compound & space group & functional & DOS within ~0.2 eV of EF [states/eV per atom] \\
\hline
C15 LaRu2 & Fd-3m & GGA-PBE & 1.329 \\